Simulation summary

monoclinic palladium(II) bromide (space group No. 15), temperature: 600 K | r²SCAN+rVV10 | median free path ℓ of the phonons that carry heat 3.6 nm | median heat-carrier speed 1.3 km s⁻¹ | κ-weighted median phonon relaxation time 2.6 ps
tetragonal YCo4Sn4Ge2 (space group No. 121) | r2SCAN | 4d-projected local density of states at the Fermi level per eV per yttrium atom 0.38 | 3d-projected local density of states at the Fermi level per eV per cobalt atom 0.67 | 5s-projected local density of states at the Fermi level per eV per tin atom 0.028 | 5p-projected local density of states at the Fermi level per eV per tin atom 0.18 | 4s-projected local density of states at the Fermi level per eV per germanium atom 0.029 | 4p-projected local density of states at the Fermi level per eV per germanium atom 0.24